According to PET-MAD, harmonic, on a structure that the potential relaxed and DFT didn't, K3Pb5ThF17 (Pm, No. 6) (element: F) has a MLIP-predicted lowest ω_opt(Γ) (< 0 if imaginary) of 29 1/cm, a ML-potential frequency of the top Gamma-point phonon excluding the LO shift of 475 1/cm, a minimum phonon frequency over cell-doubling q-points with a machine-learned interatomic potential (negative values denote imaginary frequencies) of 13 1/cm, a MLIP maximum phonon frequency of 477 1/cm, an edge ratio ν_high/ν_low of the lowest-lying vibrational band gap predicted by an ML potential (1 for a gapless spectrum) of 1.18 and a vibrational entropy at 298 K from a machine-learning potential of 915 J/(mol K).